DFT results

Formula & Symmetry & Theory & Result \\
\hline
Co3 Mg1 O12 V4 & C2/m & PBE+U & cell volume V 407.6 Å³; number of atoms in the cell 40 \\
SnPbS2 & Fd-3m & MACE-MPA-0 (machine-learned potential) & cell volume V 1676 Å³; number of formula units Z 16; volume per atom 26.18 Å³ \\